First-principles data

TlSCN (Pbcm); r2SCAN; mean phonon frequency (Tl) 37 cm-1; mean phonon frequency (C) 731 cm-1; mean phonon frequency (N) 489 cm-1; mean phonon frequency (S) 214 cm-1
Zn3BeSe4 (P-43m); r2SCAN; mean phonon frequency (Zn) 150 cm-1; mean phonon frequency (Be) 426 cm-1; mean phonon frequency (Se) 164 cm-1
BaMg2Al2N4 (Cm); r2SCAN; mean phonon frequency (Ba) 111 cm-1; mean phonon frequency (Mg) 342 cm-1; mean phonon frequency (Al) 400 cm-1; mean phonon frequency (N) 505 cm-1
ScGaS3 (Pnma); r2SCAN; mean phonon frequency (Sc) 210 cm-1; mean phonon frequency (Ga) 180 cm-1; mean phonon frequency (S) 252 cm-1
Na2Cu3Ge4O12 (P-1); r2SCAN; mean phonon frequency (Na) 203 cm-1; mean phonon frequency (Cu) 210 cm-1; mean phonon frequency (Ge) 294 cm-1; mean phonon frequency (O) 465 cm-1
CuScOS (P4/nmm); r2SCAN; mean phonon frequency (Cu) 106 cm-1; mean phonon frequency (Sc) 240 cm-1; mean phonon frequency (O) 462 cm-1; mean phonon frequency (S) 221 cm-1
Cu6InO8 (Fm-3m); r2SCAN; mean phonon frequency (Cu) 231 cm-1; mean phonon frequency (In) 169 cm-1; mean phonon frequency (O) 451 cm-1
Rb2Zr(IO3)6 (R-3); r2SCAN; mean phonon frequency (Rb) 78 cm-1; mean phonon frequency (Zr) 221 cm-1; mean phonon frequency (I) 192 cm-1; mean phonon frequency (O) 402 cm-1
Sr4PbI4 (C2/m); r2SCAN+rVV10; mean phonon frequency (Sr) 99 cm-1; mean phonon frequency (Pb) 76 cm-1; mean phonon frequency (I) 62 cm-1
SrCrP2O7 (P21/c); r2SCAN+U; mean phonon frequency (Sr) 126 cm-1; mean phonon frequency (Cr) 233 cm-1; mean phonon frequency (P) 642 cm-1; mean phonon frequency (O) 516 cm-1